Calculated properties

| Formula | Symmetry | Case | Method | Result |
|---|---|---|---|---|
| V2MoO8 | Cmm2 | -2.25% uniaxial strain along [010] | GGA-PBEsol | lowest q = 0 optical phonon frequency ν_opt (minus sign if imaginary) -176.8 cm^-1 |
| Al3GaInN5 | #160 | +1.5% (0001) biaxial strain | r²SCAN | lowest q = 0 optical phonon frequency ν_opt (minus sign if imaginary) 79.21 cm^-1; orientation-averaged phonon thermal conductivity at 300 K 72.13 W m-1 K-1; lattice thermal conductivity κ_⊥ (normal to c) at 300 K 94.29 W m-1 K-1; mean κ_lat of the monoisotopic crystal at T = 300 K 73.91 W m-1 K-1 |
| Hf2TiPt9 | P-3m1 | -1.5% biaxial strain in the (0001) plane | r²SCAN | lowest q = 0 optical phonon frequency ν_opt (minus sign if imaginary) 69.13 cm^-1 |
| Zn4Hg3CdS8 | #156 | - | PET-OMat-S+D3(BJ) (machine-learned potential) | lowest q = 0 optical phonon frequency ν_opt (minus sign if imaginary) 17.50 cm^-1; orientation-averaged phonon thermal conductivity at 300 K 1.128 W m-1 K-1; lattice thermal conductivity κ_⊥ (normal to c) at 300 K 1.463 W m-1 K-1; κ_ph ∥ c at 300 K 0.457 W m-1 K-1; mean κ_lat of the monoisotopic crystal at T = 300 K 1.149 W m-1 K-1 |
| HfZrTiS6 | P3m1 | - | PET-OMat-S+D3(BJ) (machine-learned potential) | lowest q = 0 optical phonon frequency ν_opt (minus sign if imaginary) -48.15 cm^-1 |
| RhCuScSi2 | #119 | - | SevenNet-l3i5 (machine-learned potential) | lowest q = 0 optical phonon frequency ν_opt (minus sign if imaginary) 131.3 cm^-1 |
| Hf2TiS5Se | Cm | +3% uniaxial strain along [100] | rVV10 | lowest q = 0 optical phonon frequency ν_opt (minus sign if imaginary) -91.66 cm^-1 |
| Co2Zn2Ge | P-3m1 | - | DFT-LDA | lowest q = 0 optical phonon frequency ν_opt (minus sign if imaginary) 120.9 cm^-1 |
| MgCs2GeCl6 | #225 | keeping the Cs2CdGeCl6 lattice | vdW-DF3-opt2 | lowest q = 0 optical phonon frequency ν_opt (minus sign if imaginary) 46.94 cm^-1 |
| ZnSiAs2 | R3m | - | r²SCAN | lowest q = 0 optical phonon frequency ν_opt (minus sign if imaginary) 67.32 cm^-1 |
| ZnSiN2 | #122 | (110) biaxial strain, ε_∥ = +2%, ε_⊥ = 0 | HISS | lowest q = 0 optical phonon frequency ν_opt (minus sign if imaginary) 186.4 cm^-1 |
| Nb2Ta2V | #12 | - | PET-OMAD-S (machine-learned potential) | lowest q = 0 optical phonon frequency ν_opt (minus sign if imaginary) 76.57 cm^-1 |
| LaH2I | R-3m | +4.5% shear strain between [11-20] and [1-100] | PET-MAD-S 1.6+D3(BJ) (machine-learned potential) | lowest q = 0 optical phonon frequency ν_opt (minus sign if imaginary) 33.62 cm^-1 |
| SeOCl2 | #11 | - | rVV10 | lowest q = 0 optical phonon frequency ν_opt (minus sign if imaginary) 39.26 cm^-1 |
| hcp Au | #194 | +1% uniaxial deformation along [11-20] | GGA-PBEsol | lowest q = 0 optical phonon frequency ν_opt (minus sign if imaginary) 37.75 cm^-1 |
| L11 PtCu | R-3m | at 9 GPa | MEAM (force field) | lowest q = 0 optical phonon frequency ν_opt (minus sign if imaginary) 108.6 cm^-1 |